Ag2CuPO4 [P1], neutral silver-site vacancy (VAg) (5-fold site), 32-atom cell by PBEsol0 (remark: doubtful) → calculated widest band gap in the vicinity of the Fermi level 1.160 eV, calculated energy gap between occupied and unoccupied states 1.160 eV